Simulation summary

Calculations on AgPd₂K (space group R3̄m) with r2SCAN yield a net magnetic moment of 0.00 μB per formula unit.
With r2SCAN, we obtain for In₂IrMgBa (space group P4/mmm) a net magnetic moment of 0.66 μB per formula unit.
With r2SCAN+U, we obtain for Sr3CrO5 (space group Pmmn) (remark: the magnetic order is undecided) a net magnetic moment of 0.00 μB per formula unit.
With HISS, we obtain for SnCoNi₂ (space group F4̄3m) (remark: another spin order may be lower) a net magnetic moment of 2.75 μB per formula unit.